Calculated properties

* La-Pt-Sn compound La3PtSn3 (C2/m), species: O2: DFT-r2SCAN energy release (−ΔE) on reactive uptake of O2 10.57 eV per molecule, first-step gravimetric O2 capacity 1.3 %